Formula, Space group, Method, Result
Mg8Ag6AlGa intermetallic, I4/mmm, r2SCAN, unit-cell volume 582.6 Å³; number of atoms in the cell 32
potassium magnesium phosphide (KMgP), P4/nmm, PBEsol, unit-cell volume 147.1 Å³; number of formula units Z 2
Ta2MnFe7Cd2, Pm, MACE-MPA-0 (machine-learned potential), unit-cell volume (12 atoms) 163.5 Å³
Co2AuCuSn4 intermetallic, P-3m1, r2SCAN, unit-cell volume 147.3 Å³; number of atoms in the cell 8
PAsO4, Pnma, r2SCAN+rVV10, unit-cell volume 297.4 Å³; number of atoms in the cell 24; volume per atom 12.39 Å³
Zn2LiNaK2Te4, C222, r2SCAN+D3(BJ)-ATM, unit-cell volume 586.2 Å³; number of formula units Z 2
InGeTe, R-3m, vdW-DF3-opt2, unit-cell volume (hexagonal axes) 565.7 Å³; number of atoms in the cell 18
AlGa2InN2Sb2, Pm, HSE06, unit-cell volume 162.5 Å³; number of formula units Z 1; volume per atom 20.31 Å³
Cs8Au3Br4Cl, R-3m, r2SCAN+rVV10, "unit-cell volume (hexagonal axes, Z = 3) 2198 Å³; volume per atom 45.80 Å³"
Pd4GeSi3, Pm, MACE-MPA-0 (machine-learned potential), unit-cell volume 120.8 Å³; number of formula units Z 1; volume per atom 15.10 Å³
beta-zirconium monosilicide, Cmcm, PBEsol, unit-cell volume (8 atoms) 137.9 Å³
yttrium tungsten boride (YW4B), Cm, r2SCAN, unit-cell volume 2330 Å³; number of formula units Z 24
Cd2MgSTe2, Imm2, r2SCAN, unit-cell volume 369.4 Å³; number of formula units Z 2; volume per atom 30.79 Å³
Rb2W2O3(O2)4·3H2O, P-1, r2SCAN, unit-cell volume (Z = 2) 588.5 Å³
PN, C2/m, PET-OMat-S+D3(BJ) (machine-learned potential), unit-cell volume (Z = 4) 158.5 Å³; volume per atom 19.82 Å³
niobium cobalt aluminum silicide (Nb4Co8Al3Si), P4/mmm, r2SCAN, unit-cell volume (16 atoms) 207.2 Å³; volume per atom 12.95 Å³